DFT results

TaTeS [No. 11] by the Boltzmann equation for a metal (r²SCAN, scaled by Ziman's formula, with PBEsol's spin-orbit correction) => phonon-limited resistivity at 77 K from the Ziman formula (r2SCAN, including any spin-orbit correction) 35.37 μΩ-cm